* CdZn2SeTe2 [P2, No. 3], uniaxial strain ε = -1.2% along [010]: PET-OMAD-S (machine-learned potential) elastic strain energy 0.553 meV atom⁻¹, uniaxial stress (tension positive) -0.596 GPa
* PbRuTeO6 [P312, No. 149], under 10 GPa: vdW-DF2 atomic volume 13.9 Å3/atom
* TiRu2RhAl2 [Cmmm], +1.2% uniaxial strain along [010]: r2SCAN lowest q = 0 optical phonon frequency ν_opt (minus sign if imaginary) 132.9 cm^-1
* RuN2 [Pnnm]: r2SCAN average Ru vibrational frequency ωav 212 cm^-1, average N vibrational frequency ωav 595 cm^-1
* MgZn2S3 [Imm2, No. 44]: r2SCAN effective longitudinal optical phonon frequency 45 meV
* LiHP2O6 [C2/c, No. 15]: r2SCAN energy above the ground-state hull 18 meV atom⁻¹, cohesive energy Ec 4.93 eV/atom, ρ 2.33 g/cm^3
* TaNi4Pd(110) slab [F-43m, No. 216], top layer a half-occupied layer of Ni, then TaNi2Pd: r2SCAN outward relaxation of surface Ni atoms relative to the slab center -0.10 Å
* Sr8Cu2Au [C2/m, No. 12]: r2SCAN 4d-projected local density of states at the Fermi level per eV per strontium atom 0.69, 3d-projected local density of states at the Fermi level per eV per copper atom 0.033, 5d-projected local density of states at the Fermi level per eV per gold atom 0.025
* ZrPd7Ga2 [I4/mmm]: r2SCAN abs(CQ) for Ga 4.05 MHz, Ga NQR frequency ν_NQR (highest line) 2.02 MHz
* Fe9AlGa2 [P-3m1]: HSE06 magnetic moment per atom 2.12 μB per atom
* InSeS [P21/c], at 600 K: r2SCAN+rVV10 median free path ℓ of the phonons that carry heat 15 nm, median heat-carrier speed 1.7 km/s, thermal-conductivity-weighted median phonon lifetime 7.8 ps
* monoclinic TaSe3(001)/cubic VN(100) junction: r2SCAN+rVV10 ideal work of separation 0.82 J/m2, minimum atom–atom distance between film and substrate 2.56 Å, contact potential difference 1.94 eV
* BaTa2V2O11 [R-3m, No. 166]: r2SCAN (remark: has imaginary modes) electronic part of the relative permittivity (εel) 4.08, refractive index n 2.02, Δn 0.115, reflectance R (hν < Eg) 0.114, electronic polarizability 30.4 Å³ per formula unit, ωLO,max 1057 cm^-1
* Zr2Ti2GeSi [P4mm], -1% biaxial strain in the (001) plane: HSE06 lowest q = 0 optical phonon frequency ν_opt (minus sign if imaginary) 139.9 cm^-1
* Li12Mg3Hf2Zr7N18 [Cm]: HSE06 calculated electronic band gap 2.87 eV
* NiAuF [Cmc2_1, No. 36]: r2SCAN Néel temperature 294 K, magnetic ordering temperature in the mean-field approximation 380 K, energy span of the magnon dispersion 176 meV
* ScB3O6 [Ibam, No. 72], temperature: 300: HSE06 c-axis lattice thermal conductivity at room temperature from the Boltzmann transport equation with HSE06 9.23 W m⁻¹ K⁻¹
* Ti3CuGa3 [C2/m, No. 12]: r2SCAN average Bader volume per Ti atom 12.2 Å3, average Bader volume per Cu atom 15.6 Å3, average Bader volume per Ga atom 18.5 Å3
* HfZrMn4 [P6_3mc, No. 186]: r2SCAN atomic volume 16.2 Å3/atom
* CuAu-I GaAlAs2, As interstitial: r2SCAN with HSE06 band edges (3+/+) level relative to the valence band maximum 0.09 eV, (3+/+) level's depth below the conduction band minimum 1.75 eV, (0/−) level relative to the valence band maximum 0.83 eV, (0/−) level's depth below the conduction band minimum 1.01 eV
* SnGeSi4 [I-4m2, No. 119], (001) in-plane biaxial strain of -0.75%: MS2 elastic strain energy 1.381 meV atom⁻¹, average in-plane stress (tensile positive) -1.227 GPa
* Na2Li4AcScP4 [C2/m]: HSE06 atomic volume 18.3 Å3/atom
* Ta2RhAu [I4/mmm, No. 139]: r2SCAN imaginary dielectric function ε2 (interband only) at 0.5 eV 35, imaginary dielectric function ε2 (interband only) at 0.75 eV 34, imaginary dielectric function ε2 (interband only) at 1 eV 35, imaginary dielectric function ε2 (interband only) at 1.25 eV 36, imaginary dielectric function ε2 (interband only) at 1.5 eV 40, imaginary dielectric function ε2 (interband only) at 2 eV 25
* Y2Sc2Ge2C [I4/mmm, No. 139]: r2SCAN per-atom electron population of the occupied Y(4d) states 1.9, per-atom electron population of the occupied Sc(3d) states 1.8, per-atom electron population of the occupied Ge(4s) states 1.4, Ge 4s-band center vs. EF (occupied states) -8.47 eV, per-atom electron population of the occupied Ge(4p) states 3.4, Ge 4p-band center vs. EF (occupied states) -2.19 eV